YMg4 (I4/m, tetragonal) by DFT (r2SCAN) -> L* 84, a* (CIELAB colour) -2, b* 1, chroma in the CIE L*a*b* colour space 2
Mg3Hf2ZrN6 (C2/m, monoclinic) by hybrid DFT (HSE06) -> theoretical direct band gap 2.73 eV, theoretical band gap with SOC 2.09 eV, theoretical direct band gap with SOC 2.74 eV
ZrTi2 (21-30) (P6/mmm, hexagonal) by r2SCAN+rVV10 -> surface energy γ 2.4 J/m^2
SrYAuSe3 (P2_1/m, monoclinic), CB electrons by HSE06 + SOC -> maximum power factor per unit relaxation time (PF/τ) at 300 K 5.8 ×10¹⁰ W/(m K² s), maximum power factor per unit relaxation time (PF/τ) at 600 K 12 ×10¹⁰ W/(m K² s), maximum power factor per unit relaxation time (PF/τ) at 900 K 18 ×10¹⁰ W/(m K² s)
scheelite samarium vanadate by DFT (r2SCAN) -> elastic modulus c11 240 GPa, elastic modulus c12 126 GPa, elastic modulus c13 106 GPa, elastic modulus c33 216 GPa, elastic modulus c44 61.0 GPa, elastic modulus c66 77.5 GPa
Sc4SiCBi (Cmcm, orthorhombic) by DFT (r2SCAN) -> Si-site V_zz -1.60 ×10²¹ V/m², electric field gradient asymmetry η at the silicon nucleus 0.04, C-site V_zz 0.59 ×10²¹ V/m², electric field gradient asymmetry η at the carbon nucleus 0.07, Bi-site V_zz -14.6 ×10²¹ V/m², electric field gradient asymmetry η at the bismuth nucleus 0.28
Ba3Au4Sb4 (C2/m, monoclinic) by r2SCAN+rVV10 -> L* 74, a* (CIELAB colour) 1, b* 3, chroma in the CIE L*a*b* colour space 3
TiMnRhSi (F-43m), at 300 K by DFT (r2SCAN) -> cubic-to-harmonic force ratio in percent at classical thermal displacements 10, 4ph percentage of the scattering rate of heat-carrying modes 5, wave-like tunneling share of κ_L in percent 1
Y5In2Sn (I4/mcm) by DFT (r2SCAN) -> net spin moment with SOC 0.97 μB per formula unit
Eu2ZnVO2S2 (P3m1, trigonal), recoil-free γ-ray resonance absorption by europium-151 by DFT (r2SCAN) -> average isomer shift relative to EuF3 -9.7 mm/s
Nb3Te2 (I4/mmm) by r2SCAN+rVV10 -> percent change in lattice parameter a per 1% change in volume 0.12, percent change in lattice parameter c per 1% change in volume 0.75
C2/c SrGeO3(11-1) on Pnma MoO3(100) by r2SCAN+rVV10 -> ideal work of separation (W_sep) 0.288 J/m^2, smallest cross-interface atomic separation 2.59 Å, potential step due to the interface dipole -0.213 eV